First-principles data

Al(Hf) in Ge1 Hf3 O8 (I-42m, tetragonal) (crystallographic site 4d, (x, y, z) = (0, 0.5, 0.25)) was studied in r²SCAN with HSE06 band edges, where its FWHM at room temperature of the luminescence from electron capture by a centre of charge 0 equals 0.68 eV. Ca4 Ge1 Si1 (R-3m, rhombohedral) was studied in PET-OMAD-S (machine-learned potential), where its elastic stiffness coefficient c44 equals 24.44 GPa, its Poisson's ratio from the Hill-averaged bulk and shear moduli equals 0.267, its longitudinal sound velocity v_l (polycrystalline) equals 5.222 km s⁻¹, its shear sound speed (polycrystalline) equals 2.942 km s⁻¹ and its Debye temperature (elastic) equals 314.3 K. The (10-14) surface of Ca2NBr (R-3m) (ending in Ca over NBr, from the bulk band edges) was studied in r²SCAN, where its VBM depth below vacuum equals 3.9 eV. MgCO3 (P321) was studied in r²SCAN (remark: signs depend on the cell's orientation), where its piezoelectric matrix element e11 (stress-charge form) equals 0.08 C m⁻² and its piezoelectric matrix element e14 (stress-charge form) equals 0.01 C m⁻². Al4 Au1 Rh3 (P4/mmm, tetragonal) was studied in r²SCAN, where its Rh 4d PDOS at E_F (states/eV/Rh atom) equals 0.31, its Au 5d PDOS at E_F (states/eV/Au atom) equals 0.070 and its Al 3p PDOS at E_F (states/eV/Al atom) equals 0.14. Within SevenNet-0+D3(BJ) (machine-learned potential), C2 I1 N1 O1 (P-1, triclinic) (at the lattice parameters of C2BrNO) (remark: doubtful: it relaxed to a cell whose proportions differ from the given one's by over 8%) is found to have a wavenumber of the lowest-lying optical phonon at the Brillouin zone centre (negative if imaginary) of 43.08 1/cm. Within r²SCAN, Ba2PtIn7 (P-4m2) is found to have a real part ε_1 of the complex permittivity for 633 nm light of -6.1 and an imaginary permittivity ε″ at 633 nm of 20. P(Se) in In1 Sb1 Se1 (Pm, monoclinic) (site at 0.6 0 0.86, multiplicity 1, Wyckoff letter a) was studied in r²SCAN+rVV10 with HSE06 band edges, where its acceptor level (-/0) above E_v equals 0.12 eV and its acceptor level (-/0) below E_c equals 1.24 eV.